DFT results

Formula, Space group, Case, Method, Remark, Result
Re2BaSi2, "Fddd, no. 70", -, r2SCAN meta-GGA, -, ρ_calc 8.77 g/cm³; energy relative to the most stable decomposition products 259 meV atom⁻¹; atomisation energy per atom 5.40 eV atom⁻¹; density of states at the Fermi level 0.56 per eV per atom
Heusler SnZrCo2, "Fm-3m, no. 225", -, r2SCAN + SOC, -, orbital contribution to the Co magnetic moment with spins oriented along the a axis 0.041 Bohr magnetons; orbital contribution to the Zr magnetic moment with spins oriented along the a axis -0.006 Bohr magnetons
indium phosphide (110) covered by protactinium oxytribromide (001), -, -, r2SCAN+rVV10 with HSE06 band edges, -, band offset VBM(PaOBr3) − VBM(InP) -1.81 eV; band offset CBM(PaOBr3) − CBM(InP) -0.393 eV
Sb2Te3 on MoTeS, -, -, r2SCAN+rVV10 with HSE06 band edges, -, band offset CBM(Sb2Te3) − CBM(MoTeS) 0.194 eV
Cs2GeS4, "C2/m, no. 12", -, r2SCAN+rVV10, without LO-TO splitting, highest optical phonon frequency at Γ 487 cm^-1
Pt3Pd4, "C2/m, no. 12", -, r2SCAN meta-GGA, -, real part of the dielectric constant at a wavelength of 633 nm -21; imaginary relative permittivity (2nk) at 633 nm 22
HfFeSr2O6, "Fm-3m, no. 225", -, r2SCAN meta-GGA, -, mean Fe spin moment together with the spin it induces in its surroundings 3.97 Bohr magnetons
Cu2ZnGeSe4, I-4, holes, r2SCAN + SOC, "The undoped crystal's own electrons and holes change the coefficient by 10 μV/K or more up to 10¹⁹ per cm³ at 600 K and up to 10²⁰ at 900 K, and the second set's often at heavier doping and lower temperature too. Those values, of which some even have their sign reversed, hang on the gap, and on giving electrons and holes the same relaxation time. r2SCAN usually makes a gap too narrow. HSE06 gives these bands a gap of 0.99 eV", thermopower at 600 K for a doping level of 1e+18 cm⁻³ -43 uV/K; thermopower at 600 K for a doping level of 1e+19 cm⁻³ 398 uV/K; thermopower at 600 K for a doping level of 1e+20 cm⁻³ 257 uV/K; thermopower at 600 K for a doping level of 1e+21 cm⁻³ 116 uV/K
Ag3MgLa2, "P-3m1, no. 164", -, r2SCAN meta-GGA, -, unscreened plasma energy of the conduction electrons 2.74 eV; unscreened plasma energy (minimum over polarisation directions) 2.43 eV; lowest-energy plasmon 10.67 eV; negative of the ratio of the real to the imaginary part of the permittivity at 633 nm 0.52; total solar absorptance of an opaque surface 39 %; fraction of daylight transmitted by a 10-nm-thick film 37 %
CuAlTe2, I-42d, -, a search for surface states (r2SCAN), may differ on a face or cut of like energy, calculated portion of the bandgap spanned by surface states 0.51 eV; calculated energy by which filled surface states extend into the bandgap 0.00 eV; calculated intrusion of empty surface bands into the bulk gap 0.51 eV
Al3Hg3S3I2Br, "P31m, no. 157", -, GGA-PBEsol, -, bulk modulus B 19 GPa
DyTlSe2, "R-3m, no. 166", Tl_i, r2SCAN+rVV10 with HSE06 band edges, 4f levels left out, charge-state transition level (1+/0) referenced to the VBM 0.97 eV; charge-state transition level (1+/0) under the CBM 0.73 eV; charge-state transition level (0/1−) referenced to the VBM 1.53 eV; charge-state transition level (0/1−) under the CBM 0.17 eV
C16H18CuN4O12, "P-1, no. 2", -, r2SCAN+rVV10, -, net spin moment 0.02 μB/atom
rock-salt indium monotelluride, -, -, r2SCAN+rVV10, -, electronic density of states near the Fermi level (within about 0.2 eV) 0.473 states/eV per atom; average electron speed at the Fermi level 9.613 10⁵ m/s
Pd9Sc2Ca, "P4/mmm, no. 123", -, r2SCAN meta-GGA, -, maximum ρλ over the transport axes 15.0 ×10⁻¹⁶ Ω m²
ordered Hf0.25Zr0.75N, "Pm-3m, no. 221", -, SOGGA, -, bulk modulus B 280 GPa
C2/m CuAl(11-2) on P63/mmc Tl(10-11), -, -, r2SCAN+rVV10, -, W_sep 1.39 J m⁻²; shortest interatomic distance across the interface 2.72 Å; ΔΦ (CuAl relative to Tl) 0.84 eV
Nb6SnBi, Pm-3, -, HSE06 hybrid DFT, -, lowest q = 0 optical phonon frequency ν_opt (minus sign if imaginary) 91.51 cm^-1
Au2Ag2Cu3, "C2/m, no. 12", -, r2SCAN meta-GGA, "metallic, and in good metals electrons carry most of the heat", B/G 4.46; longitudinal elastic wave velocity (vl) 3.72 km s⁻¹; transverse sound velocity 1.54 km s⁻¹; average sound velocity 1.75 km s⁻¹; Debye temperature 211 K; glass limit of κ_lat 0.62 W/m-K
Ba3Au5, Cmcm, -, r2SCAN meta-GGA, -, free-carrier plasma frequency 2.46 eV; root-mean-square Fermi velocity 4.33 ×10⁵ m/s; ρ0 × λ 37.9 ×10⁻¹⁶ Ω m²; smallest principal plasma frequency 2.25 eV; largest intraband plasma frequency 2.80 eV; product of bulk resistivity and mean free path (ρ0λ) along the optimal axis 31.6 ×10⁻¹⁶ Ω m²
SnZn2Pt9, "P4/mmm, no. 123", "Al_Pt (site 2 of 4), sublattice concentration 1/18", HSE06 hybrid DFT, -, electronic density of states near the Fermi level (within about 0.4 eV) 0.421 states/eV per atom
GdTl9Se6, "I4/m, no. 87", -, r2SCAN+rVV10, -, net spin moment 0.44 μB/atom
CuPd14Ti, "P4/mmm, no. 123", -, r2SCAN meta-GGA, -, spectral width of the hyperbolic regime 0.00 eV; average imaginary part of the interband relative permittivity (800–2500 nm) 63
stannite copper manganese tin selenide, -, -, r2SCAN meta-GGA, -, electronic density of states near the Fermi level (within about 0.2 eV) 0.044 states/eV per atom; spin polarization near EF 59.33 %; max. atomic spin moment ms 4.399 Bohr magnetons